With PBEsol ΔSCF, we obtain for Gd3Al4SiO11N (F222) (site: Gd4) a ΔE_Stokes(Ce³⁺) of 0.37 eV.